Hf₂TiNbN (P4/mmm) | DFT (r2SCAN) | energy above hull 79 meV/atom | cohesive energy 6.51 eV/atom | states at Fermi level 0.57 per eV per atom | unenhanced Sommerfeld coefficient 6.75 mJ/(mol K²) | density 10.3 g/cm³ | formation energy with spin-orbit coupling -0.790 eV/atom